When In5Al2As4Sb3 [#160] is calculated with r2SCAN meta-GGA, the unit cell volume (hexagonal axes, 42 atoms) is 1244 Å³.
When V2CrIr9 [#123] is calculated with DFT (PBEsol), the volume of the conventional unit cell (Z = 1) is 163.1 Å³.
We ran r2SCAN meta-GGA on KNaMg2H6 [#225] and found that its unit cell volume is 477.2 Å³, its number of formula units Z is 4 and its volume per atom is 11.93 Å³.
When MgY2SiSe6 [#148] is calculated with SevenNet-l3i5 (machine-learned potential), the unit cell volume (hexagonal axes, Z = 3) is 752.2 Å³ and the volume per atom is 25.07 Å³.
We ran DFT (PBE) on KTlTiF6 [#156] and found that its volume of the conventional unit cell is 148.7 Å³, its number of atoms in the cell is 9 and its volume per atom is 16.52 Å³.
We ran HSE06 hybrid DFT on KZnSb [P63/mmc] and found that its cell volume V (6 atoms) is 190.9 Å³ and its volume per atom is 31.81 Å³.
We ran r2SCAN meta-GGA on NdCdGa [#189] and found that its cell volume (Z = 3) is 212.6 Å³.
When CdHfF6 [#148] is calculated with r2SCAN meta-GGA, the unit cell volume (hexagonal axes, 24 atoms) is 410.9 Å³.
When Mg26CoO27 [#225] is calculated with r2SCAN meta-GGA, the conventional cell volume is 1996 Å³ and the number of formula units Z is 4.
We ran r2SCAN meta-GGA on TiTaW [#156] and found that its unit-cell volume is 50.34 Å³ and its number of atoms in the cell is 3.
When Ta10SiGe [C2/m] is calculated with HSE06 hybrid DFT, the volume of the conventional unit cell is 416.8 Å³, the number of formula units Z is 2 and the volume per atom is 17.37 Å³.
When Mn6AuAlC2 [#123] is calculated with r2SCAN meta-GGA (remark: doubtful), the unit-cell volume is 127.8 Å³, the number of formula units Z is 1 and the volume per atom is 12.78 Å³.
We ran MACE-MPA-0 (machine-learned potential) on Co2Ga2Ge [#164] and found that its unit-cell volume (Z = 1) is 68.66 Å³ and its volume per atom is 13.73 Å³.
We ran DFT (PBE) on AuCuSn2 [#162] and found that its cell volume V is 264.9 Å³ and its number of atoms in the cell is 12.
When rhombohedral perovskite RbGeI3 is calculated with vdW-DF-cx, the conventional cell volume (hexagonal axes) is 614.9 Å³ and the number of formula units Z is 3.
We ran r2SCAN meta-GGA on Ti3S4 [#12] and found that its unit cell volume is 240.8 Å³, its number of atoms in the cell is 14 and its volume per atom is 17.20 Å³.
We ran PET-OMat-S (machine-learned potential) on Sn [#96] and found that its unit-cell volume (12 atoms) is 380.7 Å³.
When K2YTlI6 [#146] is calculated with r2SCAN meta-GGA, the cell volume V (hexagonal axes, Z = 3) is 1425 Å³ and the volume per atom is 47.51 Å³.
When NbS2ICl [#2] is calculated with optB86b-vdW, the volume of the unit cell is 249.6 Å³ and the number of atoms in the cell is 10.
When W2BeB [#38] is calculated with r2SCAN meta-GGA, the conventional cell volume is 86.32 Å³, the number of atoms in the cell is 8 and the volume per atom is 10.79 Å³.
We ran r2SCAN meta-GGA on SiSn [#187] and found that its unit cell volume is 108.5 Å³ and its number of formula units Z is 2.
We ran DFT (PBEsol) on MnRuSn4 [#97] and found that its cell volume (12 atoms) is 229.9 Å³ and its volume per atom is 19.16 Å³.
We ran WC on MgTi2C [R3m] and found that its unit cell volume (hexagonal axes, Z = 3) is 182.7 Å³.
We ran DFT (PBEsol) on HgSnAs2 [#25] and found that its unit cell volume (Z = 1) is 113.1 Å³ and its volume per atom is 28.27 Å³.
We ran r2SCAN meta-GGA on Ac2ZnGeO6 [Fm-3m] and found that its cell volume (40 atoms) is 494.4 Å³ and its volume per atom is 12.36 Å³.
We ran r2SCAN+rVV10 on defect chalcopyrite ZnIn2Te4 and found that its unit cell volume (14 atoms) is 467.6 Å³.
When BaThAlAs3 [Pnma] is calculated with r2SCANh, the volume of the unit cell (Z = 4) is 697.4 Å³ and the volume per atom is 29.06 Å³.
When TiO2 [#33] is calculated with DFT (PBEsol), the unit cell volume (12 atoms) is 289.3 Å³.
When Ga5Al3SiO14 [#146] is calculated with r2SCAN meta-GGA, the unit cell volume (hexagonal axes) is 677.6 Å³ and the number of atoms in the cell is 69.
We ran DFT (PBEsol) on Ba4HgSi [#11] and found that its unit-cell volume (12 atoms) is 455.0 Å³.
We ran DFT-LDA on ScNiIn [P-62m] and found that its conventional cell volume is 149.6 Å³ and its number of atoms in the cell is 9.
We ran SevenNet-0 (machine-learned potential) on BaSnS2 [#14] and found that its cell volume (Z = 4) is 504.0 Å³ and its volume per atom is 31.50 Å³.